First-principles data

## Ti3Co4In in P4/mmm
r2SCAN results
ΔE_hull: 17 meV atom⁻¹
E_coh: 4.76 eV atom⁻¹
density of states at the Fermi level: 0.35 per eV per atom
γ_bare: 6.48 mJ/(mol K²)
mass density: 7.50 g/cm³

## NaGaCr2O8 in C2/m
r2SCAN results
S_vib at 50 K: 18 J/(mol K)
S_vib at 100 K: 64 J/(mol K)
S_vib at 200 K: 158 J/(mol K)
S_vib at 298 K: 238 J/(mol K)
S_vib at 600 K: 408 J/(mol K)
S_vib at 1000 K: 551 J/(mol K)